formula  space group  functional  remark  result
GaNdO7Si2  P2_1/c  r2SCAN+rVV10  -  unit cell volume 501.6 Å³; number of formula units Z 4
CaSb2Zn2  P-3m1  GGA-PBEsol  -  unit cell volume (Z = 1) 124.1 Å³; volume per atom 24.82 Å³
Ga5Hg4In3S16  I-4  r²SCAN  -  unit cell volume 1362 Å³; number of formula units Z 2; volume per atom 24.33 Å³
GaF3  R-3c  PET-OMat-S (machine-learned potential)  -  unit cell volume (hexagonal axes) 299.0 Å³; number of atoms in the cell 24
FN  P-1  rev-vdW-DF2  doubtful  unit cell volume 65.29 Å³; number of atoms in the cell 4
Pd4SiGe3  I4mm  PET-OMAD-S (machine-learned potential)  -  unit cell volume 240.4 Å³; number of formula units Z 2
B12GdLa  P4/mmm  PBE+U  -  unit cell volume (14 atoms) 141.1 Å³
GaHgO2  P6_3/mmc  GGA-PBEsol  -  unit cell volume 104.1 Å³; number of formula units Z 2
N4ReSr3  Fmm2  r²SCAN  -  unit cell volume 550.4 Å³; number of atoms in the cell 32; volume per atom 17.20 Å³
ClF6K  R-3  GGA-PBEsol  -  unit cell volume (hexagonal axes) 345.0 Å³; number of formula units Z 3
FeIO  P2/c  rVV10  -  unit cell volume 123.8 Å³; number of atoms in the cell 6; volume per atom 20.64 Å³
AsCa3Tl  Cmmm  r²SCAN  -  unit cell volume 569.6 Å³; number of formula units Z 4; volume per atom 28.48 Å³
O7P2Y  Pa-3  r²SCAN  -  unit cell volume 688.8 Å³; number of atoms in the cell 40
lead zirconate (PbZrO3)  R-3  r²SCAN  -  unit cell volume (hexagonal axes, 30 atoms) 524.0 Å³
Ge2HfRu4Si2Zr2  Immm  PET-OMAD-S (machine-learned potential)  -  unit cell volume (Z = 2) 344.6 Å³; volume per atom 15.66 Å³
Al2GaIn4P7  R3m  GFN1-xTB (tight binding)  -  unit cell volume (hexagonal axes) 1020 Å³; number of atoms in the cell 42